Simulation summary

With DFT (r2SCAN), we obtain for CaRh2SiP (I4mm) a wavelength at the reflectance minimum of 460 nm and a reflectivity at the dip of 36 %.
With hybrid DFT (HSE06), we obtain for orthorhombic O3Te (Pnna) a calculated E_g^dir of 3.307 eV.
With DFT (r2SCAN), we obtain for trigonal P2SeY3(0001) surface (P-3m1) (a half layer of Se termination above Y) an E_surf of 1.23 J/m^2.
With revPBE0, we obtain for tetragonal GeSi3 (P-4m2) a calculated E_gap of 1.60 eV.
With DFT (r2SCAN), we obtain for monoclinic Ca4IrMg (C2/c) (remark: elastically unstable) an elastic stiffness C46 of 4.1 GPa.
With hybrid DFT (HSE06), we obtain for a neutral C interstitial in Ag5Pb2O6 (P-31m) (26-atom cell) a N(E) within ~0.4 eV of E_F of 0.078 states/eV per atom.
With hybrid DFT (HSE06), we obtain for tetragonal CuLa2Sc (P4mm) a V/N of 27.6 Å³ per atom.
With r²SCAN+D3(BJ), we obtain for cubic CO2 (Pa-3) (at 4 GPa) a wavenumber of the lowest-lying optical phonon at the Brillouin zone centre (negative if imaginary) of 109.0 cm-1.
Calculations on tetragonal La2Mn2O3Se2 (I4/mmm) with DFT (r2SCAN) yield a magnetic moment per atom of 0.00 Bohr magnetons per atom.
With hybrid DFT (HSE06), we obtain for triclinic AuRe3Se4 (P-1) a calculated E_gap of 0.40 eV.
Calculations on tetragonal In4Se (I4/m) with r²SCAN+rVV10 yield a reflectance at 450 nm of 72 %, a reflectance at 550 nm of 71 %, a reflectance at 633 nm of 68 % and a reflectance at 650 nm of 68 %.
With r²SCAN+rVV10, we obtain for Pnma GeS(100) on P63/m Sr3GaN3(10-11) a W_sep of 1.02 J/m^2, a minimum atom–atom distance between film and substrate of 1.80 Å and a potential step due to the interface dipole of 2.65 eV.
Calculations on a Si-on-C substitution in trigonal CN2NbZr2 (P-3m1) (25% Si) with DFT (r2SCAN) yield a N(E) within ~0.4 eV of E_F of 0.327 states/eV per atom.
With hybrid DFT (HSE06), we obtain for monoclinic F6LaMn (C2/c) an E_form of -3.52 eV per atom.
Calculations on tetragonal Pd9TaZr2 (P4/mmm) with DFT (r2SCAN) yield a (ρλ)_max (worst transport axis) of 28.5 ×10⁻¹⁶ Ω m² and a transport spin polarization of 15 %.
Calculations on Cd2Sn2SbP3 (C2) with DFT (r2SCAN) yield a r2SCAN phonon thermal conductivity in the a direction at room temperature from Boltzmann transport theory of 8.78 W/(m·K), a lattice thermal conductivity along the b axis at room temperature (BTE, r2SCAN) of 7.84 W/(m·K), a lattice thermal conductivity along the c axis at room temperature (BTE, r2SCAN) of 9.46 W/(m·K), a Λ_50 at room temperature (phonon BTE, r2SCAN) of 265.6 nm, a Tr(κ_L)/3 of the isotopically pure material at room temperature (BTE, r2SCAN functional) of 9.01 W/(m·K) and a four-phonon (4ph) share of scattering among the phonons responsible for heat transport at room temperature from the Peierls–Boltzmann equation in r2SCAN of 15.0 %.
Calculations on tetragonal GeLaPRu2 (I4mm) with DFT (r2SCAN) yield a (ρλ)_max (worst transport axis) of 24.3 ×10⁻¹⁶ Ω m².
With r²SCAN + spin-orbit coupling, we obtain for rhombohedral Ag3BrSe3Te (R3m) an energy separation of the spin-split valence bands of 0.00 meV, a valence-band spin-splitting constant of 0.05 eV Å, an energy separation of the spin-split conduction bands of 14 meV and a conduction-band spin-splitting coefficient α of 0.42 eV Å.
With DFT (r2SCAN), we obtain for an interstitial H atom in monoclinic OsRuSi2 (P2_1) a partial atomic volume of a single added H atom of 3.2 Å^3 and a net spin moment change of the simulation cell after inserting one hydrogen atom of 0.00 Bohr magnetons.
With r²SCAN+rVV10, we obtain for orthorhombic Cl2Cs2K2PdTe2(010) surface (Pbam) an E_surf of 0.39 J/m^2.
Calculations on orthorhombic K2Mo2O11Se2 (Pnma) with DFT (r2SCAN) yield an electron band mass of 5.80 m_e.
With r²SCAN+rVV10, we obtain for monoclinic CuAl(10-1) on a cubic ZnS(110) substrate a minimum atom–atom distance between film and substrate of 2.27 Å and a potential step due to the interface dipole of -0.42 eV.
With r²SCAN+rVV10, we obtain for monoclinic C7H5I2O2Re (C2/m) an energy above the convex hull of 209 meV atom⁻¹, a cohesive energy of 5.05 eV per atom, a calculated density of 3.60 g/cm³ and a DFT+SOC formation energy of -0.200 eV per atom.
Calculations on monoclinic CrF4Li (P2_1/c) with r²SCAN+U yield an average net Bader charge per Li atom of 0.92 e, an average net Bader charge per Cr atom of 2.08 e and an average net Bader charge per F atom of -0.75 e.